AlH6MgNa (P-31c, trigonal) / derived from HSE06, and from the study of self-trapping (r²SCAN, with the carrier's self-interaction removed), with any spin-orbit correction / theoretical Eg (incl. any SOC shift) − STH level depth: 2.70 eV